Calculated properties

When LaY2TaO7 [Cmcm] is calculated with r²SCAN, the isochoric heat capacity (50 K) is 35 J/(mol K), the isochoric heat capacity (100 K) is 97 J/(mol K), the isochoric heat capacity (200 K) is 179 J/(mol K), the isochoric heat capacity (298 K) is 219 J/(mol K), the isochoric heat capacity (600 K) is 257 J/(mol K) and the isochoric heat capacity (1000 K) is 268 J/(mol K).